DFT results

DFT (LDA) predicts that AuCuZnAl in F-43m has a N(E) within ~0.2 eV of E$_{F}$ of 0.179 states/eV per atom and an average Fermi velocity of 14.33 10⁵ m/s. SOGGA gives HfZrVN$_{2}$ in Cm (at the lattice parameters of HfZrTiN$_{2}$) a N(E) within ~0.2 eV of E$_{F}$ of 0.415 states/eV per atom. rev-vdW-DF2 gives Sr4CoAu in P4/mmm a N(E) within ~0.2 eV of E$_{F}$ of 0.736 states/eV per atom, a DOS spin polarization near E$_{F}$ of -41.48 % and a largest atomic spin magnetic moment of 0.241 μ_B. PBEsol+SOC gives orthorhombic SrCuO$_{2}$ a N(E) within ~0.2 eV of E$_{F}$ of 0.721 states/eV per atom, a largest atomic spin magnetic moment of 0.175 μ_B and a maximum absolute m$_{orb}$ over all atomic sites of 0.020 μ_B. r²SCAN+SOC predicts that Rh$_{4}$CoAl$_{5}$ in P4/mmm has a N(E) within ~0.2 eV of E$_{F}$ of 0.223 states/eV per atom, a largest atomic spin magnetic moment of 0.709 μ_B and a maximum absolute m$_{orb}$ over all atomic sites of 0.021 μ_B. optB88-vdW gives Nb3Au in Pm-3n (+0.75% uniaxial strain along [001]) a N(E) within ~0.2 eV of E$_{F}$ of 1.468 states/eV per atom. DFT-PBEsol predicts that Ca$_{2}$PdAu$_{3}$In$_{2}$ in P3m1 (external pressure of 2 GPa) has a N(E) within ~0.2 eV of E$_{F}$ of 0.469 states/eV per atom. BEEF-vdW predicts that SrAuAl$_{2}$Ge in I4mm has a N(E) within ~0.2 eV of E$_{F}$ of 0.270 states/eV per atom. DFT (LDA) predicts that RuCu3Al5 in I-4m2 (-1.2% uniaxial strain along [100]) has a N(E) within ~0.2 eV of E$_{F}$ of 0.460 states/eV per atom. PBEsol+SOC predicts that PbTi2HfO6 in Fm-3m (at 8 GPa) (remark: doubtful) has a N(E) within ~0.2 eV of E$_{F}$ of 0.466 states/eV per atom and a largest atomic spin magnetic moment of 0.591 μ_B. DFT-HSE06 predicts that Hf$_{6}$Sb$_{2}$As in P$\bar{6}$2m has a N(E) within ~0.2 eV of E$_{F}$ of 0.564 states/eV per atom. DFT-PBEsol predicts that the Au$_{3}$Al$_{2}$(0001) surface in R$\bar{3}$m (10.3 Å thin film) has a N(E) within ~0.2 eV of E$_{F}$ of 0.275 states/eV per atom. DFT (LDA) gives Ga$_{5}$As$_{2}$Bi$_{3}$ in I$\bar{4}$m2 a N(E) within ~0.2 eV of E$_{F}$ of 0.085 states/eV per atom. GW (G0W0 from PBE) gives L12 TaAl$_{3}$ a N(E) within ~0.2 eV of E$_{F}$ of 0.519 states/eV per atom and an average Fermi velocity of 5.980 10⁵ m/s. WC gives Ti$_{6}$Ge$_{2}$Pt in P$\bar{6}$2m (at the lattice parameters of Ti$_{6}$Ge$_{2}$Si) a N(E) within ~0.2 eV of E$_{F}$ of 1.267 states/eV per atom. mBEEF predicts that TaV2N in C2/m has a N(E) within ~0.2 eV of E$_{F}$ of 0.512 states/eV per atom and an average Fermi velocity of 3.365 10⁵ m/s.